## orthorhombic BaYPdSe₃ [Pnma]
r2SCAN+rVV10 results
hull distance: 48 meV per atom
cohesive energy per atom: 4.96 eV/atom
electronic density of states at the Fermi level N(EF): 0.20 per eV per atom
band-structure Sommerfeld coefficient γ_band: 2.82 mJ/(mol K²)
ρ_calc: 5.91 g cm⁻³